{"formula": "Ag1 O3 V1", "sg": "Pnma, no. 62", "xc": "r2SCAN+U", "net magnetic moment μ [μB per atom]": 0.00}
{"formula": "Mg1 Pd2 Y2", "sg": "P4/mbm, no. 127", "xc": "r2SCAN meta-GGA", "net magnetic moment μ [μB per atom]": 0.00}